With r²SCAN+rVV10, we obtain for orthorhombic ordered BaSe0.5S0.5 (space group Pmmn, orthorhombic) (at 600 K) a median phonon MFP for thermal transport of 20 nm, a v_median of heat-carrying phonons of 1.9 km s⁻¹ and a median phonon lifetime (heat-carrying modes) of 9.2 ps.
With DFT-r2SCAN, we obtain for orthorhombic Ru1 Si2 (space group Cmce, orthorhombic) (at 600 K) a median phonon MFP for thermal transport of 28 nm, a v_median of heat-carrying phonons of 4.1 km s⁻¹ and a median phonon lifetime (heat-carrying modes) of 6.4 ps.
With DFT-r2SCAN, we obtain for monoclinic Ge1 Na2 O4 Zn1 (space group Pc, monoclinic) (at 600 K) a median phonon MFP for thermal transport of 25 nm, a v_median of heat-carrying phonons of 2.9 km s⁻¹ and a median phonon lifetime (heat-carrying modes) of 7.1 ps.
With DFT-r2SCAN, we obtain for monoclinic Ca3 K2 O10 Si3 (space group C2/c, monoclinic) (at 300 K) a median phonon MFP for thermal transport of 3.8 nm, a v_median of heat-carrying phonons of 2.9 km s⁻¹ and a median phonon lifetime (heat-carrying modes) of 1.4 ps.
Calculations on BaAu2SiSe3S (space group P1) (at 300 K) with r²SCAN+rVV10 yield a median phonon MFP for thermal transport of 10 nm, a v_median of heat-carrying phonons of 1.2 km s⁻¹ and a median phonon lifetime (heat-carrying modes) of 9.4 ps.
With DFT-r2SCAN, we obtain for trigonal zinc(II) sulfide (ZnS) (space group P3m1, trigonal) (at 600 K) a median phonon MFP for thermal transport of 110 nm, a v_median of heat-carrying phonons of 2.5 km s⁻¹ and a median phonon lifetime (heat-carrying modes) of 39 ps.
With r²SCAN+rVV10, we obtain for monoclinic Ba3 Ca1 Sr2 Te6 (space group C2/m, monoclinic) (at 300 K) a median phonon MFP for thermal transport of 31 nm, a v_median of heat-carrying phonons of 1.6 km s⁻¹ and a median phonon lifetime (heat-carrying modes) of 17 ps.
Calculations on Cs2ZrO3 (space group Cmcm) (at 300 K) with DFT-r2SCAN yield a median phonon MFP for thermal transport of 3.6 nm, a v_median of heat-carrying phonons of 2.7 km s⁻¹ and a median phonon lifetime (heat-carrying modes) of 1.2 ps.
Calculations on tetragonal magnesium manganese(III) oxide (MgMn2O4) (space group I41/a, tetragonal) (at 600 K) with r²SCAN+U yield a median phonon MFP for thermal transport of 31 nm, a v_median of heat-carrying phonons of 4.0 km s⁻¹ and a median phonon lifetime (heat-carrying modes) of 6.5 ps.
Calculations on AgInTeSe (space group I212121) (at 300 K) with r²SCAN+rVV10 yield a median phonon MFP for thermal transport of 13 nm, a v_median of heat-carrying phonons of 1.4 km s⁻¹ and a median phonon lifetime (heat-carrying modes) of 8.4 ps.
With DFT-r2SCAN, we obtain for trigonal Ca1 Ge1 Ir1 O6 (space group P-31c, trigonal) (at 600 K) a median phonon MFP for thermal transport of 16 nm, a v_median of heat-carrying phonons of 2.8 km s⁻¹ and a median phonon lifetime (heat-carrying modes) of 6.2 ps.
With DFT-r2SCAN, we obtain for orthorhombic Ga1 Li3 O5 Si1 (space group Pna21, orthorhombic) (at 600 K) a median phonon MFP for thermal transport of 31 nm, a v_median of heat-carrying phonons of 3.6 km s⁻¹ and a median phonon lifetime (heat-carrying modes) of 8.1 ps.
Calculations on trigonal Cl6 Hf1 Ni1 (space group P-31c, trigonal) (at 300 K) with r²SCAN+U+rVV10 yield a median phonon MFP for thermal transport of 23 nm, a v_median of heat-carrying phonons of 1.9 km s⁻¹ and a median phonon lifetime (heat-carrying modes) of 11 ps.
Calculations on monoclinic Ca2 Nb1 O6 W1 (space group P21/c, monoclinic) (at 300 K) with r²SCAN+U yield a median phonon MFP for thermal transport of 34 nm, a v_median of heat-carrying phonons of 3.3 km s⁻¹ and a median phonon lifetime (heat-carrying modes) of 8.7 ps.
Calculations on defect chalcopyrite manganese selenogallate (at 300 K) with DFT-r2SCAN yield a median phonon MFP for thermal transport of 89 nm, a v_median of heat-carrying phonons of 2.0 km s⁻¹ and a median phonon lifetime (heat-carrying modes) of 40 ps.
With DFT-r2SCAN, we obtain for orthorhombic O4 Pr4 Se3 (space group Amm2, orthorhombic) (at 600 K) a median phonon MFP for thermal transport of 9.6 nm, a v_median of heat-carrying phonons of 2.2 km s⁻¹ and a median phonon lifetime (heat-carrying modes) of 4.7 ps.
Calculations on monoclinic Be2 Mg1 Te3 (space group Cc, monoclinic) (at 300 K) with r²SCAN+rVV10 yield a median phonon MFP for thermal transport of 130 nm, a v_median of heat-carrying phonons of 2.1 km s⁻¹ and a median phonon lifetime (heat-carrying modes) of 55 ps.
With DFT-r2SCAN, we obtain for monoclinic zirconium pyroarsenate (ZrAs2O7) (space group C2/c, monoclinic) (at 300 K) a median phonon MFP for thermal transport of 33 nm, a v_median of heat-carrying phonons of 2.7 km s⁻¹ and a median phonon lifetime (heat-carrying modes) of 11 ps.
Calculations on hexagonal Ge3 Mn5 (space group P63/mcm, hexagonal) (at 300 K) with DFT-r2SCAN yield a median phonon MFP for thermal transport of 9.9 nm, a v_median of heat-carrying phonons of 2.4 km s⁻¹ and a median phonon lifetime (heat-carrying modes) of 5.0 ps.
Calculations on hexagonal Ga2 P2 Sr1 (space group P63/mmc, hexagonal) (at 300 K) with DFT-r2SCAN yield a median phonon MFP for thermal transport of 50 nm, a v_median of heat-carrying phonons of 2.8 km s⁻¹ and a median phonon lifetime (heat-carrying modes) of 20 ps.
With DFT-r2SCAN, we obtain for orthorhombic Fe2 La2 S5 (space group Cmc21, orthorhombic) (at 300 K) a median phonon MFP for thermal transport of 6.9 nm, a v_median of heat-carrying phonons of 2.4 km s⁻¹ and a median phonon lifetime (heat-carrying modes) of 2.9 ps.
With r²SCAN+rVV10, we obtain for rhombohedral B1 Se3 V1 (space group R-3, rhombohedral) (at 600 K) a median phonon MFP for thermal transport of 18 nm, a v_median of heat-carrying phonons of 2.6 km s⁻¹ and a median phonon lifetime (heat-carrying modes) of 5.6 ps.
With DFT-r2SCAN, we obtain for monoclinic Mn1 Se4 Ta2 (space group C2/m, monoclinic) (at 300 K) a median phonon MFP for thermal transport of 21 nm, a v_median of heat-carrying phonons of 2.1 km s⁻¹ and a median phonon lifetime (heat-carrying modes) of 10 ps.
Calculations on tetradymite (Bi2Te2S) (space group R-3m, rhombohedral) (at 600 K) with r²SCAN+rVV10 yield a median phonon MFP for thermal transport of 18 nm, a v_median of heat-carrying phonons of 1.4 km s⁻¹ and a median phonon lifetime (heat-carrying modes) of 13 ps.
With r²SCAN+U, we obtain for rhombohedral Ni5 O15 Sr6 (space group R32, rhombohedral) (at 300 K) a median phonon MFP for thermal transport of 21 nm, a v_median of heat-carrying phonons of 2.8 km s⁻¹ and a median phonon lifetime (heat-carrying modes) of 6.5 ps.
Calculations on Sr2CuO2Br (space group R-3m) (at 600 K) with DFT-r2SCAN yield a median phonon MFP for thermal transport of 9.1 nm, a v_median of heat-carrying phonons of 2.0 km s⁻¹ and a median phonon lifetime (heat-carrying modes) of 4.3 ps.
With DFT-r2SCAN, we obtain for NdBi2O4Cl (space group P4/mmm) (at 600 K) a median phonon MFP for thermal transport of 9.9 nm, a v_median of heat-carrying phonons of 2.2 km s⁻¹ and a median phonon lifetime (heat-carrying modes) of 4.9 ps.
With DFT-r2SCAN, we obtain for half-Heusler NbCoGe (at 300 K) a median phonon MFP for thermal transport of 53 nm, a v_median of heat-carrying phonons of 3.3 km s⁻¹ and a median phonon lifetime (heat-carrying modes) of 14 ps.
Calculations on monoclinic La2 N2 Se1 (space group C2/c, monoclinic) (at 600 K) with DFT-r2SCAN yield a median phonon MFP for thermal transport of 10 nm, a v_median of heat-carrying phonons of 2.4 km s⁻¹ and a median phonon lifetime (heat-carrying modes) of 3.7 ps.
With DFT-r2SCAN, we obtain for orthorhombic Cu1 La2 S5 Ti1 (space group Cmc21, orthorhombic) (at 300 K) a median phonon MFP for thermal transport of 45 nm, a v_median of heat-carrying phonons of 2.6 km s⁻¹ and a median phonon lifetime (heat-carrying modes) of 16 ps.
With r²SCAN+rVV10, we obtain for cubic ordered Ba0.25Sr0.75Te (space group Pm-3m, cubic) (at 600 K) a median phonon MFP for thermal transport of 15 nm, a v_median of heat-carrying phonons of 1.7 km s⁻¹ and a median phonon lifetime (heat-carrying modes) of 7.5 ps.
Calculations on trigonal cadmium metaarsenate (CdAs2O6) (space group P-31m, trigonal) (at 600 K) with DFT-r2SCAN yield a median phonon MFP for thermal transport of 9.2 nm, a v_median of heat-carrying phonons of 3.1 km s⁻¹ and a median phonon lifetime (heat-carrying modes) of 3.6 ps.